Simulation summary

| Crystal | Symmetry | System | Theory | Volume change [%] |
|---|---|---|---|---|
| delta′-niobium nitride | P6_3/mmc, no. 194 | at 10 GPa | r²SCAN | -2.777 |